Computed values

Calculations on tungsten nitride (W3N2) [No. 167] with HISS+SOC yield a volume of the unit cell (hexagonal axes, 30 atoms) of 334.0 Å³ and a volume per atom of 11.13 Å³.
With MACE-MPA-0 (machine-learned potential), we obtain for rubidium chromium chloride (RbCrCl3) [No. 15] (remark: not the ground state) a volume of the unit cell of 1157 Å³ and a number of formula units Z of 8.
With PBE, we obtain for gadolinium iron silicide (GdFeSi) [No. 129] a volume of the unit cell (6 atoms) of 108.7 Å³.
Calculations on Cs2LiInI6 [P4/mmm] with PBEsol yield a volume of the unit cell of 409.8 Å³, a number of formula units Z of 1 and a volume per atom of 40.98 Å³.
With PET-MAD-S 1.6 (machine-learned potential), we obtain for V2AlC MAX phase [No. 194] a volume of the unit cell of 94.72 Å³ and a number of atoms in the cell of 8.
With r²SCAN+rVV10, we obtain for BaSrPtSb [F-43m] a volume of the unit cell (Z = 4) of 484.6 Å³.
Calculations on ordered Sr0.5Ca0.5O [No. 123] with r2SCAN yield a volume of the unit cell of 62.35 Å³, a number of atoms in the cell of 4 and a volume per atom of 15.59 Å³.
Calculations on Ta5WMo6 [Immm] with PBEsol yield a volume of the unit cell of 388.1 Å³, a number of formula units Z of 2 and a volume per atom of 16.17 Å³.
Calculations on Nb2Mo [I4/mmm] with PBEsol yield a volume of the unit cell of 100.2 Å³ and a number of formula units Z of 2.
Calculations on C32H22Br2O2 [P-1] with HSE06+D3(BJ) yield a volume of the unit cell (58 atoms) of 592.9 Å³.
With r²SCAN+rVV10, we obtain for C6H12O8·H2O [C2/c] a volume of the unit cell (Z = 4) of 903.6 Å³.
With PET-MAD-S 1.6+D3(BJ) (machine-learned potential), we obtain for magnesium cadmium zinc telluride (Mg2CdZnTe4) [No. 121] a volume of the unit cell of 1026 Å³, a number of formula units Z of 4 and a volume per atom of 32.06 Å³.
Calculations on MgMnPt4Au2N2 [No. 139] with HSE06 (remark: not the ground state) yield a volume of the unit cell (Z = 2) of 282.3 Å³.
Calculations on manganese cobalt germanide (MnCoGe) [No. 194] with PBEsol yield a volume of the unit cell of 70.49 Å³, a number of formula units Z of 2 and a volume per atom of 11.75 Å³.
Calculations on NaLi2Au3C6 [R32] with PBEsol yield a volume of the unit cell (hexagonal axes, Z = 3) of 620.8 Å³.
With PET-MAD-S 1.6 (machine-learned potential), we obtain for ScPo [No. 194] a volume of the unit cell of 113.2 Å³ and a number of atoms in the cell of 4.
Calculations on tetragonal BaC2 with PBEsol yield a volume of the unit cell (6 atoms) of 133.4 Å³.
Calculations on magnesium platinum antimonide (MgPt2Sb) [No. 225] with r2SCAN yield a volume of the unit cell (16 atoms) of 278.1 Å³.
With MACE-MPA-0 (machine-learned potential), we obtain for ordered Mg0.5Zn0.5O [No. 156] a volume of the unit cell of 49.04 Å³ and a number of atoms in the cell of 4.
With LDA, we obtain for rock-salt CsF [No. 225] a volume of the unit cell (Z = 4) of 195.1 Å³.
With MS2, we obtain for NaYTe4O10 [No. 133] a volume of the unit cell (64 atoms) of 1079 Å³.
Calculations on thulium cobalt germanide (TmCo4Ge2) [No. 136] with PBE yield a volume of the unit cell of 192.2 Å³ and a number of atoms in the cell of 14.
Calculations on magnesium platinum palladium antimonide (MgPt4PdSb) [No. 123] with LDA yield a volume of the unit cell (7 atoms) of 113.9 Å³.
Calculations on Ba8Ca7La8Bi8SnO48 [No. 12] with r²SCANh yield a volume of the unit cell (Z = 2) of 2450 Å³.